r2SCAN meta-GGA gives Ir4Fe (space group I4/m) a formation energy of -0.08 eV per atom. r2SCAN meta-GGA gives Sn2NiCo3 (space group P-3) a formation energy of 0.08 eV per atom. HSE06 hybrid DFT gives BiSb3Se6 (space group C2/c) (remark: doubtful: it includes the strain energy of another functional's geometry) a formation energy of 0.04 eV per atom. r2SCAN meta-GGA gives CuNi2 (space group Cmcm) a formation energy of 0.06 eV per atom.